Computed values

Zn$_2$SeTe in R-3m
functional: GGA-PBEsol
volume of the conventional unit cell (hexagonal axes): 244.6 Å³
number of formula units Z: 3
volume per atom: 20.38 Å³

α-copper pyrovanadate
functional: r2SCANh
volume of the conventional unit cell: 1119 Å³
number of atoms in the cell: 88
volume per atom: 12.72 Å³